Crystal & Space group & Case & Theory & Remark & Result & expt. \\
\hline
K₂PbCdF₆ & P2₁/c & - & r²SCAN & - & E_hull 17 meV/atom; cohesion energy 3.78 eV per atom; ρ 4.78 g cm⁻³; E_form (SOC) -2.656 eV per atom & - \\
Tb3CuSiS7 & P63 & - & r²SCAN & 4f levels left out & E_hull 0.0 meV/atom; ρ 5.44 g cm⁻³ & density 5.493 g/cm³ (hexagonal, calculated from X-ray cell) \\
NbIr₄Al₅ & P4/mmm & - & r²SCAN & - & Nb-4d N(EF) per eV per Nb atom 0.64; Ir-5d N(EF) per eV per Ir atom 0.19; Al-3p N(EF) per eV per Al atom 0.072 & - \\
Ca₄LaAg₅ & P4/mmm & - & r²SCAN & metallic, and in good metals electrons carry most of the heat & Pugh ratio (K/G) 2.48; vl 3.43 km s⁻¹; transverse speed of sound 1.76 km s⁻¹; mean sound velocity vm 1.97 km s⁻¹; ΘD 199 K; κL,min 0.45 W/(m K) & - \\
EuSbO₄ & P2₁/c & at a temperature of 300 K & r²SCAN & - & frequency at 50% cumulative lattice thermal conductivity 56 cm⁻¹; frequency at 90% cumulative lattice thermal conductivity 171 cm⁻¹ & - \\
La₅In₂Ge & Pbam & - & r²SCAN & - & number of electrons in occupied 5p states per In atom 2.2; occupied In 5p band centre relative to EF -1.15 eV; number of electrons in occupied 4s states per Ge atom 1.3; occupied Ge 4s band centre relative to EF -8.05 eV; number of electrons in occupied 4p states per Ge atom 2.8; occupied Ge 4p band centre relative to EF -1.97 eV & - \\
Cu₂Ge₃O₈ & C2/m & - & r2SCAN+U & - & E_hull 61 meV/atom; ρ 5.87 g cm⁻³ & - \\
BaMnBr5 & C2/c & - & r2SCAN+U+rVV10 & - & spacing between the uppermost valence band and the next one of like spin 0.00 eV & - \\
YWB4 & Pbam & temperature: 300 & HSE & - & HSE06 lattice thermal conductivity κ_lat in the c direction at room temperature from the phonon Boltzmann equation 63.21 W/(m K) & - \\
tantalum(IV) selenide & P1̄ & - & r2SCAN+rVV10 & - & worst-axis ρ0λ 124 ×10⁻¹⁶ Ω m²; degree of spin polarization of the current 13 % & - \\
glassy Ta₀.₅₅Al₀.₂₅La₀.₁₃Si₀.₀₇O₂.₀₈₅ & - & - & r2SCAN+rVV10 & a learned potential made the glass & mass density 6.42 g cm⁻³ & - \\
TlNbO₄ & Pnc2 & in the InNbO₄ lattice & GGA-PBEsol & - & lowest Γ-point phonon frequency excluding acoustic modes (imaginary reported as negative) 80.28 cm⁻¹; mean high-frequency relative permittivity 6.298; long-wavelength index of refraction (isotropic average) 2.510 & - \\
bixbyite yttrium(III) oxide & - & defect pair of Hf at the Y position and Hf at the Y position (Hf_Y–Hf_Y) & HSE & at or just beyond a band edge in HSE06 & (-/2-) level relative to the valence band maximum 5.80 eV; (-/2-) level's depth below the conduction band minimum -0.14 eV & - \\
MnNi₉Ga₂ & P4/mmm & - & r²SCAN & - & interband imaginary permittivity ε″ at 0.5 eV 72; interband imaginary permittivity ε″ at 0.75 eV 55; interband imaginary permittivity ε″ at 1 eV 46; interband imaginary permittivity ε″ at 1.25 eV 33; interband imaginary permittivity ε″ at 1.5 eV 36; interband imaginary permittivity ε″ at 2 eV 26 & - \\
C₁₄H₁₈F₂N₆O₆ & P1̄ & - & HSE & - & calculated minimum direct band gap 4.61 eV; calculated band gap in the presence of spin-orbit coupling 4.57 eV & - \\
RaGa₂GeSe₆ & P1 & - & r2SCAN+rVV10 & - & nearest-neighbour bond length d(Ge–Se) 2.35 Å; nearest-neighbour bond length d(Ga–Se) 2.37 Å; nearest-neighbour bond length d(Ra–Se) 3.60 Å & - \\
Pt₂Cu₅Au₂ & C2/m & - & r²SCAN & - & interband imaginary permittivity ε″ at 3 eV 9.9; interband imaginary permittivity ε″ at 5 eV 6.0 & - \\
eta-phase (Nb₃Ni₂Si) & - & - & r²SCAN & - & superconducting pairing gap 0.57 meV; relative variation of the superconducting energy gap Δ 37 %; London magnetic penetration depth 160 nm; ξ 30 nm; renormalized Sommerfeld coefficient γ0(1 + λep) 19 mJ/(K² mol of formula units); total density of states at EF (spin up + spin down) 0.78 per eV per atom & - \\
zinc blende Si₀.₅Ge₀.₅ & - & defect pair of a missing Si atom and P at the Si position (v_Si–P_Si), atomically ordered alloy & r²SCAN & P_Si–v_Si(-1) can rearrange into a lower defect; P_Si–v_Si can rearrange into a lower defect & (0/-) level relative to the valence band maximum 0.32 eV & - \\
Rb₂PdH₆ & Fm3̄m & uniaxially strained by -0.8% along [110] & GGA-PBEsol & - & lowest Γ-point phonon frequency excluding acoustic modes (imaginary reported as negative) 74.78 cm⁻¹; mean high-frequency relative permittivity 2.855; long-wavelength index of refraction (isotropic average) 1.690 & - \\
Sc₂FeC₂ & C2/m & - & r²SCAN & - & bulk modulus 122 GPa & - \\
YCu6Al5 & Fddd & - & r²SCAN & - & Y-4d N(EF) per eV per Y atom 0.49; Cu-3d N(EF) per eV per Cu atom 0.057; Al-3p N(EF) per eV per Al atom 0.18 & - \\
CaFeRhGe2 & I-4m2 & - & r²SCAN & - & bulk modulus 100 GPa & - \\
Pt₂NiIn & P4/mmm & - & r²SCAN & - & worst-axis ρ0λ 13.2 ×10⁻¹⁶ Ω m²; degree of spin polarization of the current 10 % & - \\